First-principles data

crystal	method	remark	harmonic phonon specific heat at 100 K [kJ/(kg K)]	harmonic phonon specific heat at 150 K [kJ/(kg K)]	harmonic phonon specific heat at 200 K [kJ/(kg K)]	harmonic phonon specific heat at 250 K [kJ/(kg K)]	harmonic phonon specific heat at 300 K [kJ/(kg K)]	harmonic phonon specific heat at 400 K [kJ/(kg K)]
a-La-Mg-Sr-O-N (cation ratio La:Mg:Sr = 80:12:8, N/(N+O) = 0.06)	r2SCAN+rVV10	a learned potential made the glass	0.184	0.256	0.303	0.333	0.353	0.377